[PBEsol+DMFT at 600 K with a fixed double counting] Fe2TaAl [P4/mmm, no. 123]: magnetic-ion contribution to the states at the poorer edge of the DMFT gap (0 if there is no gap or a wide band sets it) = 0.00 %
[r2SCAN+DMFT at 600 K with a fixed double counting] Sc3Fe2Ge3 [Cmcm], double counting: fixed, bands: r2scan, kelvin: 600: magnetic-ion contribution to the states at the poorer edge of the DMFT gap (0 if there is no gap or a wide band sets it) = 0.00 %
[r2SCAN+DMFT at 600 K with a fixed double counting] B20 RhSi [P213, no. 198]: magnetic-ion contribution to the states at the poorer edge of the DMFT gap (0 if there is no gap or a wide band sets it) = 0.00 %
[PBEsol+DMFT at 600 K with a fixed double counting] Nb2B [I4/mcm, no. 140]: magnetic-ion contribution to the states at the poorer edge of the DMFT gap (0 if there is no gap or a wide band sets it) = 0.00 %
[r2SCAN+DMFT at 600 K with a fixed double counting] Mn3Sn [Fm-3m, no. 225], double counting: fixed, bands: r2scan, kelvin: 600: magnetic-ion contribution to the states at the poorer edge of the DMFT gap (0 if there is no gap or a wide band sets it) = 0.00 %, mean long-time local moment on manganese in dynamical mean-field theory = 3.31 μB
[r2SCAN+DMFT at 600 K with a fixed double counting] NiPd5Hg4 [P4/mmm, no. 123]: magnetic-ion contribution to the states at the poorer edge of the DMFT gap (0 if there is no gap or a wide band sets it) = 0.00 %
[r2SCAN+DMFT at 600 K with a fixed double counting] Sc4FeAl3 [P4/mmm, no. 123]: magnetic-ion contribution to the states at the poorer edge of the DMFT gap (0 if there is no gap or a wide band sets it) = 0.00 %, mean long-time local moment on iron in dynamical mean-field theory = 0.06 μB
[PBEsol+DMFT at 600 K with a fixed double counting] MnRu3Si4 [P21, no. 4]: magnetic-ion contribution to the states at the poorer edge of the DMFT gap (0 if there is no gap or a wide band sets it) = 0.00 %
[r2SCAN+DMFT at 600 K with a fixed double counting] Fe9Co4 [I4/m, no. 87], double counting: fixed, bands: r2scan, kelvin: 600: magnetic-ion contribution to the states at the poorer edge of the DMFT gap (0 if there is no gap or a wide band sets it) = 0.00 %, mean long-time local moment on iron in dynamical mean-field theory = 2.05 μB
[r2SCAN+DMFT at 600 K with a fixed double counting] Fe13Sn3 [Pm-3m, no. 221], double counting: fixed, bands: r2scan, kelvin: 600: magnetic-ion contribution to the states at the poorer edge of the DMFT gap (0 if there is no gap or a wide band sets it) = 0.00 %, mean long-time local moment on iron in dynamical mean-field theory = 1.72 μB
[r2SCAN+DMFT at 600 K with a fixed double counting] K2Li2Ti3Te6 [R-3m, no. 166], double counting: fixed, bands: r2scan, kelvin: 600: magnetic-ion contribution to the states at the poorer edge of the DMFT gap (0 if there is no gap or a wide band sets it) = 0.00 %
[PBEsol+DMFT at 600 K with a fixed double counting] β1-NiZn [P4/mmm, no. 123]: magnetic-ion contribution to the states at the poorer edge of the DMFT gap (0 if there is no gap or a wide band sets it) = 0.00 %